| crystal | space group | functional | result |
|---|---|---|---|
| CaTlF3 | R3c, rhombohedral | r2SCAN | conventional cell volume (hexagonal axes, Z = 6) 523.8 Å³ |
| NiAs-type PtBi | P63/mmc | r2SCAN | conventional cell volume (4 atoms) 92.03 Å³ |
| Ag3ZrS4 | P-43m, cubic | r2SCAN | conventional cell volume 226.7 Å³; number of atoms in the cell 8; volume per atom 28.33 Å³ |
| KNaZn3O4 | Cm | MACE-MPA-0 (machine-learned potential) | conventional cell volume (18 atoms) 254.8 Å³ |